Calculated properties

formula  space group  case  theory  median mean free path of heat-carrying phonons [nm]  median speed of heat-carrying phonons [km s⁻¹]  median phonon scattering time for heat-carrying modes [ps]
iron indium selenide (FeIn2Se4)  #121  T/K = 300  r2SCAN+rVV10  70  1.7  36
Cu3MgFe2O8  #166  T/K = 600  r2SCAN+U  16  3.7  3.7
Ba3Zr2VO9  #12  T/K = 300  r2SCAN+U  11  2.9  5.2
BeO  P63/m  at 600 K  r2SCAN  42  6.1  5.6
RhPS  #198  T/K = 300  r2SCAN  200  3.9  39
indium vanadate (InVO4)  #63  T/K = 300  r2SCAN  79  2.9  27
La2ScVS6  #14  T/K = 300  r2SCAN  30  2.4  12
ZnSnAsP  Cc  at 600 K  r2SCAN  280  2.6  100